| Formula | Symmetry | Theory | Volume of the conventional unit cell (hexagonal axes, 54 atoms) [Å³] |
|---|---|---|---|
| rhombohedral Cl$_2$IO$_3$Tm$_3$ | #148 | PBE | 1251 |